{"formula": "WFeB", "sg": "Pnma, No. 62", "case": "(103) facet", "xc": "r²SCAN", "E_vac − E_F [eV]": 4.5}
{"formula": "Ca3YO4", "sg": "I4/mmm, No. 139", "case": "(101) facet", "xc": "r²SCAN", "E_vac − E_F [eV]": 2.8}
{"formula": "PtSe", "sg": "R-3m, No. 166", "case": "(0001) facet, terminated by Se over Pt", "xc": "r2SCAN+rVV10", "E_vac − E_F [eV]": 5.2}
{"formula": "CoGa3", "sg": "P4_2/mnm, No. 136", "case": "(001) facet, terminated by Ga over Ga", "xc": "r²SCAN", "E_vac − E_F [eV]": 4.1}